Computed values

Y5Sn4 (space group P63/mcm) by DFT-r2SCAN → unscreened plasma energy of free electrons 1.92 eV, least unscreened plasma energy over polarisations 1.49 eV, lowest plasmon 13.67 eV, sunlight absorbed by an opaque piece 50 %, daylight through a 10 nm film 28 %, width of hyperbolic range 0.00 eV
KGe2Cl6 (space group C2/m) by r2SCAN+rVV10 → unscreened plasma energy of free electrons 3.04 eV, least unscreened plasma energy over polarisations 0.06 eV, lowest plasmon 2.85 eV, interband onset 4.40 eV, width of clear window above plasmon 1.56 eV, sunlight absorbed by an opaque piece 66 %
Ni5Ga2Al (space group Cmmm) by DFT-r2SCAN → unscreened plasma energy of free electrons 4.19 eV, least unscreened plasma energy over polarisations 3.40 eV, lowest plasmon 18.36 eV, plasmonic quality −ε1/ε2 at 633 nm 0.59, sunlight absorbed by an opaque piece 38 %, daylight through a 10 nm film 30 %
PtAuZn2 (space group Pmm2) by DFT-r2SCAN → unscreened plasma energy of free electrons 7.90 eV, least unscreened plasma energy over polarisations 5.89 eV, plasmonic quality −ε1/ε2 at 633 nm 1.1, sunlight absorbed by an opaque piece 26 %, daylight through a 10 nm film 36 %, width of hyperbolic range 0.00 eV
Mg2Zn2Al3 (space group C2/m) by DFT-r2SCAN → unscreened plasma energy of free electrons 7.76 eV, least unscreened plasma energy over polarisations 6.28 eV, lowest plasmon 13.41 eV, plasmonic quality −ε1/ε2 at 633 nm 0.72, sunlight absorbed by an opaque piece 19 %, daylight through a 10 nm film 11 %
NiCu2Zn2 (space group Cmmm) by DFT-r2SCAN → unscreened plasma energy of free electrons 7.34 eV, least unscreened plasma energy over polarisations 6.89 eV, lowest plasmon 12.49 eV, plasmonic quality −ε1/ε2 at 633 nm 0.84, sunlight absorbed by an opaque piece 29 %, daylight through a 10 nm film 33 %
TlAuBr3 (space group Cmc2_1) by r2SCAN+rVV10 → unscreened plasma energy of free electrons 2.88 eV, least unscreened plasma energy over polarisations 0.17 eV, lowest plasmon 17.24 eV, interband onset 1.78 eV, sunlight absorbed by an opaque piece 69 %, daylight through a 10 nm film 76 %
SrPd6Ga4 (space group P-6m2) by DFT-r2SCAN → unscreened plasma energy of free electrons 3.95 eV, lowest plasmon 11.76 eV, plasmonic quality −ε1/ε2 at 633 nm 0.33, sunlight absorbed by an opaque piece 39 %, daylight through a 10 nm film 28 %, width of hyperbolic range 0.00 eV